Calculated properties

Q: What does PET-MAD give for Pd₅Tl(001) surface (space group Pmm2)?
A: The MLIP molecular adsorption energy of H₂O (MLIP-relaxed structures) is -0.50 eV.